Computed values

1. orthorhombic Cu₃PS₄ [Pmn2₁, no. 31]: r²SCAN+rVV10 max. AOFM for longitudinal acoustic waves 7.96 10⁻¹⁵ s³/kg, maximum n⁷p²/(ρv) for Brillouin scattering 607 10⁻⁹ m² s/kg, pressure derivative of the average refractive index (dn/dP) 1.95 10⁻³ per GPa, maximum stress-optic constant C 31.69 per TPa
2. zinc-blende CdSe [F4̄3m, no. 216]: r²SCAN+rVV10 max. AOFM for longitudinal acoustic waves 13.82 10⁻¹⁵ s³/kg, maximum n⁷p²/(ρv) for Brillouin scattering 21.0 10⁻⁹ m² s/kg, pressure derivative of the average refractive index (dn/dP) -6.77 10⁻³ per GPa, maximum stress-optic constant C 32.51 per TPa
3. wurtz-stannite Cu₂MgSiS₄: r²SCAN+rVV10 max. AOFM for longitudinal acoustic waves 3.45 10⁻¹⁵ s³/kg, maximum n⁷p²/(ρv) for Brillouin scattering 334.6 10⁻⁹ m² s/kg, pressure derivative of the average refractive index (dn/dP) 4.45 10⁻³ per GPa, maximum stress-optic constant C 18.2 per TPa